Computed values

Formula; Space group; System; Functional; Remark; γ_surf [J m-2]
YNiSi; Pnma; (101) face, no spin; DFT (r2SCAN); -; 1.14
MgTm; Pm3̄m; (110) face, 5.4 Å film; MACE-MPA-0 (machine-learned potential); -; 0.84
ScZr₃N₄; Pm3̄m; (100) face; DFT (r2SCAN); -; 1.54
Nb₄Mn₄Fe₉Os₃Ge₄; R3; (112̄0) face; r2SCAN+rVV10; -; 2.41
Fe₂Zn; P3̄m1; (101̄0) face; r2SCAN+rVV10; -; 2.40
Nb6InSb; Pm-3; (321) surface; DFT (r2SCAN); -; 2.11
Cu₄ZrTi₂O₈; P2/m; (010) face; DFT (r2SCAN); -; 0.68
PtCu₃Be₄; I4/mmm; (110) face; DFT (r2SCAN); -; 2.02
K₂GeSiB₆; R3m; (0001) face; DFT (r2SCAN); may be polar; 0.86
Ba₃La₄O₉; R3; (101̄7) face; DFT (r2SCAN); -; 0.75
C14 Laves phase CaCd₂; -; (101̄0) face, 15.4 Å film; hybrid DFT (HSE06); doubtful: it includes the strain energy of another functional's geometry; 0.69
Zr₄SnPN₂; P6̄m2; (112̄0) face, 5.0 Å film; SevenNet-0 (machine-learned potential); -; 1.38
Tl₂HgSe₂; Pbam; (010) face, 5.7 Å film; r2SCAN+rVV10; -; 0.39
LiMoOsAl; F4̄3m; (110) face, 6.4 Å film; vdW-DF-cx; doubtful: it includes the strain energy of another functional's geometry; 2.72
Zr₅Al₃N; P6₃/mcm; (101̄0) face; DFT (r2SCAN); -; 1.73
Y₂TeSe₂; Immm; (011) face; r2SCAN+rVV10; -; 0.47